Simulation summary

Within r²SCAN+rVV10, a bilayer with HfSeS on top of ZrSeS is found to have an E_bind of 13.48 meV/Å², a vertical distance between the layers of 3.307 Å and a dipole-induced potential step at the interface of -0.024 eV.

a bilayer with MgPSe₃ on top of ZnPS₃ was studied in r²SCAN+rVV10, where its E_bind equals 12.8 meV/Å², its vertical distance between the layers equals 3.56 Å and its dipole-induced potential step at the interface equals 0.0111 eV.

Within r²SCAN+rVV10, a bilayer with CdI₂ on top of WSe₂ is found to have an E_bind of 12.7 meV/Å², a vertical distance between the layers of 3.70 Å and a dipole-induced potential step at the interface of -0.0518 eV.

Within r²SCAN+rVV10, a bilayer with Cu₂WS₄ on top of MoSTe is found to have an E_bind of 14.81 meV/Å², a vertical distance between the layers of 3.496 Å and a dipole-induced potential step at the interface of 0.084 eV.

Within r²SCAN+rVV10, a bilayer with GaTe on top of BiOBr is found to have an E_bind of 11.36 meV/Å², a vertical distance between the layers of 3.645 Å and a dipole-induced potential step at the interface of 0.008 eV.

BiTeBr on MoSe2 was studied in r²SCAN+rVV10, where its E_bind equals 12.6 meV/Å², its vertical distance between the layers equals 3.49 Å and its dipole-induced potential step at the interface equals 0.0267 eV.

Within r²SCAN+rVV10, InOBr on MgAl2Se4 is found to have an E_bind of 10.1 meV/Å², a vertical distance between the layers of 3.56 Å and a dipole-induced potential step at the interface of -0.000798 eV.

a bilayer with PtSeTe on top of MoSeTe was studied in r²SCAN+rVV10, where its E_bind equals 15.60 meV/Å², its vertical distance between the layers equals 3.896 Å and its dipole-induced potential step at the interface equals 0.108 eV.

a bilayer with WS₂ on top of PdSe₂ was studied in r²SCAN+rVV10, where its E_bind equals 15.6 meV/Å², its vertical distance between the layers equals 3.33 Å and its dipole-induced potential step at the interface equals 0.0280 eV.

Within r²SCAN+rVV10, a bilayer with WSi₂N₄ on top of WSeS is found to have an E_bind of 19.63 meV/Å², a vertical distance between the layers of 3.319 Å and a dipole-induced potential step at the interface of -0.124 eV.

a bilayer with PtSe₂ on top of phosphorene was studied in r²SCAN+rVV10, where its E_bind equals 18.5 meV/Å², its vertical distance between the layers equals 3.38 Å and its dipole-induced potential step at the interface equals 0.0390 eV.

BiTeBr on In2Se3-down was studied in r²SCAN+rVV10 (remark: unreliable, as it has next to no gap), where its E_bind equals 10.31 meV/Å² and its vertical distance between the layers equals 3.469 Å.